Calculated properties

Formula & Space group & Functional & Result \\
\hline
Ga₂ZnRuLa & P4/mmm, tetragonal & r2SCAN meta-GGA & field gradient Vzz (Ga) -17.3 ×10²¹ V/m²; field gradient's asymmetry (Ga) 0.18; quadrupole coupling size (Ga) 71.6 MHz; highest NQR line (Ga) 36.0 MHz \\
Fe₂MgCuBa₂F₁₄ & C2/c, monoclinic & r2SCAN+U & field gradient Vzz (Ba) -4.65 ×10²¹ V/m²; field gradient's asymmetry (Ba) 0.56; quadrupole coupling size (Ba) 26.5 MHz; highest NQR line (Ba) 13.9 MHz; field gradient Vzz (Cu) -23.0 ×10²¹ V/m²; field gradient's asymmetry (Cu) 0.48 \\
EuMg2Bi2 & P-3m1 & r2SCAN+rVV10 & field gradient Vzz (Eu) -0.55 ×10²¹ V/m²; field gradient's asymmetry (Eu) 0.00; quadrupole coupling size (Eu) 12.0 MHz; highest NQR line (Eu) 3.60 MHz; field gradient Vzz (Mg) -0.049 ×10²¹ V/m²; field gradient's asymmetry (Mg) 0.00 \\
CuRhLa₂ & Amm2, orthorhombic & r2SCAN meta-GGA & field gradient Vzz (Rh) -7.75 ×10²¹ V/m²; field gradient's asymmetry (Rh) 0.17; field gradient Vzz (Cu) -3.89 ×10²¹ V/m²; field gradient's asymmetry (Cu) 0.51; quadrupole coupling size (Cu) 20.7 MHz; highest NQR line (Cu) 10.8 MHz \\
Sr2UF8 & C2/m & r2SCAN+U & field gradient Vzz (Sr) 4.72 ×10²¹ V/m²; field gradient's asymmetry (Sr) 0.25; quadrupole coupling size (Sr) 34.8 MHz; highest NQR line (Sr) 5.78 MHz \\
Mg7Zn2Al2 & C2/m & r2SCAN meta-GGA & field gradient Vzz (Zn) 0.88 ×10²¹ V/m²; field gradient's asymmetry (Zn) 0.27; quadrupole coupling size (Zn) 2.59 MHz; highest NQR line (Zn) 0.767 MHz; field gradient Vzz (Al) 1.04 ×10²¹ V/m²; field gradient's asymmetry (Al) 0.62 \\
Fe₈NbZr₃ & R3m, rhombohedral & r2SCAN meta-GGA & field gradient Vzz (Nb) -0.48 ×10²¹ V/m²; field gradient's asymmetry (Nb) 0.00; quadrupole coupling size (Nb) 3.72 MHz; highest NQR line (Nb) 0.620 MHz \\
C₁₀H₁₃Cl₂NO₄ & P-1, triclinic & r2SCAN+rVV10 & field gradient Vzz (N) -1.93 ×10²¹ V/m²; field gradient's asymmetry (N) 0.94; quadrupole coupling size (N) 0.954 MHz; highest NQR line (N) 0.939 MHz \\